Ra2LaSbO6 [No. 148], uniaxial [11-20] strain of +1.5%, laterally clamped; r2SCAN (remark: doubtful); uniaxial tensile stress (negative in compression) 2.977 GPa